Computed values

Li2GaBO4 (I-4) / r²SCAN / 4s orbital population per Ga atom (occupied states) 0.5 / VBM-referenced center of mass of the occupied Ga 4s partial DOS -5.56 eV / 4p orbital population per Ga atom (occupied states) 0.8 / VBM-referenced center of mass of the occupied Ga 4p partial DOS -3.40 eV / 2p orbital population per B atom (occupied states) 1.0 / VBM-referenced center of mass of the occupied B 2p partial DOS -4.43 eV
HfMoP (P6̄2m) / r²SCAN / calculated E_gap 0.00 eV
KBePO₄ (Pna2₁), oxygen self-interstitial (Oᵢ) / r²SCAN with HSE06 band edges / transition level ε(1+/0) measured from the VBM 1.35 eV / transition level ε(1+/0) measured down from the CBM 5.86 eV / transition level ε(0/1-) measured from the VBM 3.37 eV / transition level ε(0/1-) measured down from the CBM 3.83 eV / transition level ε(1-/2-) measured from the VBM 4.42 eV / transition level ε(1-/2-) measured down from the CBM 2.78 eV
Ba₄FeTaO₈ (Cmmm) / r²SCAN+U shifted to the HSE06 gap / threshold energy for direct absorption of 1 per micrometer 3.70 eV / calculated absorption threshold measured from the band-gap energy 0.52 eV / threshold energy for direct absorption of 10 per micrometer 4.14 eV / direct contribution to the absorption coefficient at 589 nm 0.00 per μm / η_max of an ideal 0.5 μm thick solar cell (direct transitions only) 0.5 %
RbAu(IO3)4 (C2) / r²SCAN shifted to the HSE06 gap / refractive index nb at 589 nm 1.97 / principal refractive index at 589 nm (3° from a) 2.11 / index of refraction at 589 nm almost perpendicular to the ab-plane 2.21
Mg₂SiO₄ (Cmc2₁), chromium atom occupying a silicon lattice site (CrSi), substitution level 1/6 / r²SCAN+rVV10 / substitution energy 2.25 eV
RbK₅O₃ (C2/m) / r²SCAN+rVV10 / 4p orbital population per Rb atom (occupied states) 6.0 / VBM-referenced center of mass of the occupied Rb 4p partial DOS -11.04 eV / 3p orbital population per K atom (occupied states) 6.0 / VBM-referenced center of mass of the occupied K 3p partial DOS -13.47 eV / 2p orbital population per O atom (occupied states) 5.4 / VBM-referenced center of mass of the occupied O 2p partial DOS -0.41 eV
GaAl₂Sb₃ (Cc) / r²SCAN+rVV10 and r²SCAN / frequency of the strongest IR mode 317 cm-1 / intensity of the strongest IR band 297 km/mol / total intensity of the IR-active modes 1056 km/mol / maximum polar-mode LO frequency ωLO 329 cm-1